Crystal & Space group & Case & Theory & Result \\
\hline
rhombohedral TlDySe$_2$ & R-3m & - & r2SCAN with spin–orbit coupling & undoped electrical conductivity over relaxation time at 900 K 0.0020 ×10¹⁸ per Ω m s \\
trigonal CaCoPtO$_6$ & P312 & same cell size and shape as CaIrPtO$_6$ & PET-OMat-S (machine-learned potential) & lowest q = 0 optical phonon frequency ν$_{opt}$ (minus sign if imaginary) 150.7 cm^-1 \\